Simulation summary

1. BiMgPt<sub>5</sub> (P4/mmm): r²SCAN ħω_p 4.38 eV, Fermi velocity v<sub>F</sub> (rms) 5.29 ×10⁵ m/s, ρ·λ 16.1 ×10⁻¹⁶ Ω m², lowest free-carrier plasma energy 4.35 eV, ω<sub>p</sub>,max 4.43 eV, resistivity scaling figure of merit ρλ for the best axis 15.0 ×10⁻¹⁶ Ω m²
2. Hf3NiIr2GaAl2 (Amm2): r²SCAN ħω_p 1.91 eV, Fermi velocity v<sub>F</sub> (rms) 3.00 ×10⁵ m/s, ρ·λ 46.8 ×10⁻¹⁶ Ω m², lowest free-carrier plasma energy 1.04 eV, ω<sub>p</sub>,max 2.93 eV, resistivity scaling figure of merit ρλ for the best axis 23.4 ×10⁻¹⁶ Ω m²
3. Ni<sub>6</sub>PdV<sub>2</sub> (C2/m): r²SCAN ħω_p 2.87 eV, Fermi velocity v<sub>F</sub> (rms) 2.11 ×10⁵ m/s, ρ·λ 13.6 ×10⁻¹⁶ Ω m², lowest free-carrier plasma energy 2.49 eV, ω<sub>p</sub>,max 3.09 eV, resistivity scaling figure of merit ρλ for the best axis 11.6 ×10⁻¹⁶ Ω m²
4. Al<sub>3</sub>FeHf<sub>2</sub> (R-3m): r²SCAN ħω_p 3.90 eV, Fermi velocity v<sub>F</sub> (rms) 3.83 ×10⁵ m/s, ρ·λ 13.2 ×10⁻¹⁶ Ω m², lowest free-carrier plasma energy 3.50 eV, ω<sub>p</sub>,max 4.58 eV, resistivity scaling figure of merit ρλ for the best axis 9.56 ×10⁻¹⁶ Ω m²
5. Th2Ge (I4/mcm): r²SCAN ħω_p 3.83 eV, Fermi velocity v<sub>F</sub> (rms) 5.13 ×10⁵ m/s, ρ·λ 18.0 ×10⁻¹⁶ Ω m², lowest free-carrier plasma energy 3.44 eV, ω<sub>p</sub>,max 4.52 eV, resistivity scaling figure of merit ρλ for the best axis 13.9 ×10⁻¹⁶ Ω m²
6. BaRh<sub>2</sub>Si<sub>2</sub> (Fddd): r²SCAN ħω_p 3.60 eV, Fermi velocity v<sub>F</sub> (rms) 4.31 ×10⁵ m/s, ρ·λ 17.9 ×10⁻¹⁶ Ω m², lowest free-carrier plasma energy 2.34 eV, ω<sub>p</sub>,max 4.15 eV, resistivity scaling figure of merit ρλ for the best axis 14.0 ×10⁻¹⁶ Ω m²
7. Al<sub>2</sub>RhRu (P4/mmm): r²SCAN ħω_p 6.18 eV, Fermi velocity v<sub>F</sub> (rms) 8.31 ×10⁵ m/s, ρ·λ 11.1 ×10⁻¹⁶ Ω m², lowest free-carrier plasma energy 5.97 eV, ω<sub>p</sub>,max 6.28 eV, resistivity scaling figure of merit ρλ for the best axis 11.0 ×10⁻¹⁶ Ω m²
8. BaIn<sub>5</sub>Sc<sub>4</sub> (P4/mmm): r²SCAN ħω_p 3.09 eV, Fermi velocity v<sub>F</sub> (rms) 3.81 ×10⁵ m/s, ρ·λ 23.0 ×10⁻¹⁶ Ω m², lowest free-carrier plasma energy 1.87 eV, ω<sub>p</sub>,max 3.55 eV, resistivity scaling figure of merit ρλ for the best axis 16.8 ×10⁻¹⁶ Ω m²
9. BiRhTe (Pmn2<sub>1</sub>): r²SCAN ħω_p 2.47 eV, Fermi velocity v<sub>F</sub> (rms) 5.16 ×10⁵ m/s, ρ·λ 42.6 ×10⁻¹⁶ Ω m², lowest free-carrier plasma energy 1.98 eV, ω<sub>p</sub>,max 2.84 eV, resistivity scaling figure of merit ρλ for the best axis 33.0 ×10⁻¹⁶ Ω m²
10. Cu<sub>5</sub>Pt<sub>6</sub>Zr (Cmmm): r²SCAN ħω_p 5.21 eV, Fermi velocity v<sub>F</sub> (rms) 6.44 ×10⁵ m/s, ρ·λ 12.1 ×10⁻¹⁶ Ω m², lowest free-carrier plasma energy 4.63 eV, ω<sub>p</sub>,max 5.62 eV, resistivity scaling figure of merit ρλ for the best axis 10.4 ×10⁻¹⁶ Ω m²
11. Al<sub>3</sub>C<sub>3</sub>Sc<sub>2</sub>V<sub>4</sub> (C2/c): r²SCAN ħω_p 2.06 eV, Fermi velocity v<sub>F</sub> (rms) 1.87 ×10⁵ m/s, ρ·λ 23.2 ×10⁻¹⁶ Ω m², lowest free-carrier plasma energy 1.85 eV, ω<sub>p</sub>,max 2.35 eV, resistivity scaling figure of merit ρλ for the best axis 18.8 ×10⁻¹⁶ Ω m²
12. Bi<sub>2</sub>CoSc<sub>6</sub> (P-62m): r²SCAN ħω_p 1.92 eV, Fermi velocity v<sub>F</sub> (rms) 2.31 ×10⁵ m/s, ρ·λ 33.2 ×10⁻¹⁶ Ω m², lowest free-carrier plasma energy 1.48 eV, ω<sub>p</sub>,max 2.59 eV, resistivity scaling figure of merit ρλ for the best axis 18.8 ×10⁻¹⁶ Ω m²